First-principles data

formula & symmetry & theory & result \\
\hline
MgWPt$_2$ & P4/mmm & GGA-PBEsol & unit cell volume 61.16 Å³; number of formula units Z 1; volume per atom 15.29 Å³ \\
ordered CdS$_{0.5}$Te$_{0.5}$ & Pmn2$_1$ & Stillinger-Weber (force field) & unit cell volume 232.7 Å³; number of atoms in the cell 8; volume per atom 29.09 Å³ \\
CeCr$_6$S$_8$ & R$\bar{3}$ & r²SCAN & unit cell volume (hexagonal axes, 45 atoms) 828.5 Å³ \\
ordered InAs$_{0.6}$Sb$_{0.4}$ & I$\bar{4}$m2 & MACE-MPA-0+D3(BJ) (machine-learned potential) & unit cell volume (20 atoms) 620.8 Å³ \\
CsCeZnS3 & Cmcm & r²SCAN & unit cell volume 708.0 Å³; number of atoms in the cell 24 \\
Hf$_6$PbSn & Pm$\bar{3}$ & GGA-PBEsol & unit cell volume (Z = 1) 170.2 Å³; volume per atom 21.27 Å³ \\
Ru$_3$Si & Fm$\bar{3}$m & GGA-PBEsol & unit cell volume 213.1 Å³; number of atoms in the cell 16 \\
BSb & P42/mnm & SevenNet-l3i5 (machine-learned potential) & unit cell volume 150.8 Å³; number of atoms in the cell 8 \\
V16TeSe15 & Fmm2 & r²SCAN & unit cell volume 2399 Å³; number of formula units Z 4 \\
MgCu6Al6 & Immm & r²SCAN & unit cell volume (26 atoms) 361.1 Å³ \\
Pd$_8$Bi$_2$Te & C2/m & r²SCAN & unit cell volume (22 atoms) 389.4 Å³ \\
YVSi & P4/nmm & r²SCAN & unit cell volume (6 atoms) 114.1 Å³ \\